We ran r2SCAN+U on Y4MgCr3O12 (P-1) and found that its other spins edge below the valence band top is 0.10 eV and its other spins edge above the conduction band bottom is 1.57 eV.
We ran r2SCAN+rVV10 on C16H13Cl5CoN4 (No. 2) and found that its other spins edge below the valence band top is 0.93 eV and its other spins edge above the conduction band bottom is 0.01 eV.
When C9H14EuN3O10S3 (No. 2) is calculated with r2SCAN+rVV10, the other spins edge below the valence band top is 0.01 eV and the other spins edge above the conduction band bottom is 3.35 eV.
When FeBPO4(OH)2 (P3221) is calculated with r2SCAN+U, the other spins edge below the valence band top is 1.30 eV and the other spins edge above the conduction band bottom is 0.65 eV.
We ran r2SCAN+U+rVV10 on Bi2MnBr8 (No. 12) and found that its other spins edge below the valence band top is 0.49 eV and its other spins edge above the conduction band bottom is 0.05 eV.
When Ag2UBr6 (No. 148) is calculated with r2SCAN+U, the other spins edge below the valence band top is 0.28 eV and the other spins edge above the conduction band bottom is 1.03 eV.
When Fr4NpO5 (No. 79) is calculated with r2SCAN+U, the other spins edge below the valence band top is 0.06 eV and the other spins edge above the conduction band bottom is 0.75 eV.
When Sr2NiCmO6 (No. 225) is calculated with r2SCAN+U, the other spins edge below the valence band top is 0.53 eV and the other spins edge above the conduction band bottom is 2.41 eV.
When NaYb2TaO6 (No. 31) is calculated with DFT (r2SCAN), the other spins edge below the valence band top is 0.47 eV and the other spins edge above the conduction band bottom is 3.38 eV.
We ran r2SCAN+rVV10 on C10H12CuN6S2 (No. 14) and found that its other spins edge below the valence band top is 0.16 eV and its other spins edge above the conduction band bottom is 2.71 eV.
We ran r2SCAN+U+rVV10 on Ba2CuCl6 (No. 14) and found that its other spins edge below the valence band top is 0.07 eV and its other spins edge above the conduction band bottom is 4.09 eV.